Task: estimate the DFT-r2SCAN result for monoclinic Al3Si [P2/c, monoclinic].
Answer: total magnetic moment 0.00 μB/formula unit